Calculations on ZrOSe [P2₁3, cubic] with DFT (r2SCAN) yield a computed Eg of 2.4 eV. Calculations on Ti₄AuSnC₂ [P-6m2, hexagonal] (on the lattice of V4AuSnC2) with PBEsol+DMFT yield a largest paramagnetic-state d-shell local moment at long times of 0.121 Bohr magnetons, a maximum equal-time d-shell moment of 1.578 Bohr magnetons and a mass enhancement factor of 1.092. With r2SCAN+rVV10, we obtain for the (210) surface of Rb3BiSe3 [P213] (ending in Bi over Rb) a filled surface-state level above Ev of 0.82 eV, an onset of empty surface states below the bulk CB edge of 0.46 eV and an average surface stress (fxx + fyy)/2 (positive in tension) of 0.1 N/m. With r2SCAN+rVV10, we obtain for the (10-11) surface of RbLuS₂ [R-3m, rhombohedral] (top layer a half-occupied layer of Rb, then S, from the bulk band edges) a surface ionization potential of 4.3 eV. With DFT (r2SCAN), we obtain for ordered AgGa₀.₅Al₀.₅O₂ [P-3m1, trigonal] an electron DOS effective mass of 0.46 m0, an effective density of states at the conduction band edge at room temperature of 7.8e+18 per cm³, an energy of the next conduction band above the lowest one of 1.72 eV, an effective hole mass of 2.1 m0, a hole density-of-states effective mass of 12 m0 and an effective density of states in the valence band at room temperature of 1.1e+21 per cm³. With DFT (r2SCAN), we obtain for the (20-1) surface of YMn8Fe4 [Cm] (ending in 2 Mn over Mn) a work function φ of 3.9 eV. With DFT (r2SCAN), we obtain for ScTi₅ [C2/c, monoclinic] a net spin moment of 0.0 μB/atom. With r2SCAN+rVV10, we obtain for a film of rhombohedral Al₂O₃(11-23) on t-ZrO₂(001) a work of separation of 2.15 J/m2, a d_min (film–substrate) of 1.73 Å and an interface dipole potential of -0.805 eV. With r2SCAN+rVV10 with HSE06 band edges, we obtain for a missing zinc atom in ordered Cd₀.₈₇₅Zn₀.₁₂₅Te [F-43m, cubic] (remark: further charges may be stable) a (2+/0) charge transition level above the VBM of 0.18 eV, a (2+/0) charge transition level below the CBM of 1.43 eV, a (0/2-) charge transition level above the VBM of 0.28 eV and a (0/2-) charge transition level below the CBM of 1.33 eV. Calculations on CsRb4KSb2 [P-6m2] with r2SCAN+rVV10 yield a modulus of the potassium nuclear quadrupole coupling e²Qq/h of 5.00 MHz and a maximum potassium nuclear quadrupole resonance (NQR) frequency of 2.50 MHz. Calculations on ZrTi2Ga2 [P4/mbm] with DFT (r2SCAN) (remark: The state that began with all its spins parallel has lost its moments, and lies 24 meV per spin above this order in r2SCAN, which is far less than parallel spins do in the model. So its spins don't follow the model, and none of these values can be relied on) yield a Weiss temperature θW of -170 K. Calculations on the (100) surface of Ba₄Bi₂S [C2/m, monoclinic] (12.3 Å film) with hybrid DFT (HSE06) yield a computed minimum direct band gap of 0.605 eV. Calculations on SrAuVTe₃ [P2₁/m, monoclinic] with hybrid DFT (HSE06) yield a computed Eg of 0.0 eV. Calculations on PbHfS₃ [Pnma, orthorhombic] with r2SCAN+rVV10 yield a minimum site-exchange energy of two unlike atoms of 2.43 eV. With r2SCAN+rVV10, we obtain for a film of Pt(100) on ZrOS(100), fit 3 a d_min (film–substrate) of 2.02 Å and an interface dipole potential of 0.596 eV. With hybrid DFT (HSE06), we obtain for γ-cuprous iodide [F-43m, cubic] a computed minimum direct energy gap of 2.68 eV. Measurements on it find a band gap of 3.0 eV. With optB88-vdW, we obtain for LaZnSn2 [P21/m] a computed Eg of 0.0 eV. Calculations on Ca₂MgNi₃As₄ [P-4m2, tetragonal] with DFT (r2SCAN) yield a resistivity × MFP, worst axis of 46.6 ×10⁻¹⁶ Ω m². Calculations on SrMgSi [Pnma, orthorhombic] with GW (G0W0 from HSE06) yield a computed Eg of 0.5 eV. Calculations on cubic zinc dioxide (at 600 K) with DFT (r2SCAN) yield a size of cubic forces relative to harmonic forces in per cent for classical thermal motion of 26, a percent of heat-carrying phonon scattering due to four-phonon processes of 11 and a percent of lattice heat conduction due to interband phonon tunneling of 10. Calculations on TaCoSi [F-43m, cubic] with DFT (r2SCAN) yield a computed Eg of 1.5 eV. Calculations on Sr₃STe₂ [P-3m1, trigonal] with DFT (PBEsol) yield a bulk modulus B of 41 GPa. Calculations on Cr₅Rh₆Zn [Immm, orthorhombic] with DFT (r2SCAN) yield a 3d orbital population per Cr atom (occupied states) of 4.9, a centroid of the occupied Cr 3d PDOS (EF = 0) of -1.97 eV, a 4d orbital population per Rh atom (occupied states) of 8.4, a centroid of the occupied Rh 4d PDOS (EF = 0) of -2.75 eV, a 3d orbital population per Zn atom (occupied states) of 9.9 and a centroid of the occupied Zn 3d PDOS (EF = 0) of -7.13 eV. Calculations on Ta (tantalum metal) [Pm-3n, cubic] with WC yield an electronic DOS in a window of about ±0.2 eV centered on the Fermi energy of 1.047 states/eV per atom.